Computed values

ordered Ta0.5Nb0.5O2 (space group C2/m) / G0W0 with the Bethe-Salpeter equation (from r²SCAN) (remark: estimated for the indirect exciton, with the direct one at 0.88 eV) / calculated optical energy gap from BSE on top of G0W0 0.58 eV
In1 La4 Pd1 (space group F-43m) / r2SCAN / elastic shear modulus 16.0 GPa / Young modulus 43.0 GPa / Poisson's ratio ν 0.34 / calculated density 6.85 g/cm³ / K 45.7 GPa / universal anisotropic index 0.00
Eu3 H3 O8 V1 (space group P2_1/m) / r2SCAN / plasma frequency 0.21 eV / root-mean-square Fermi velocity 0.12 ×10⁵ m/s / resistivity–mean free path product (ρλ) 153 ×10⁻¹⁶ Ω m² / min. plasma freq. 0.12 eV / highest plasma frequency ω_p in any direction 0.26 eV / ρλ product along the best axis 108 ×10⁻¹⁶ Ω m²
La4Rh2Pd (space group I-42d) / r2SCAN / V_zz(La) -5.94 ×10²¹ V/m² / η_Q(La) 0.47 / absolute value of eQV_zz/h at the lanthanum nucleus 29.6 MHz / position of the highest-frequency peak in the lanthanum NQR spectrum 6.20 MHz / V_zz(Rh) -15.2 ×10²¹ V/m² / η_Q(Rh) 0.31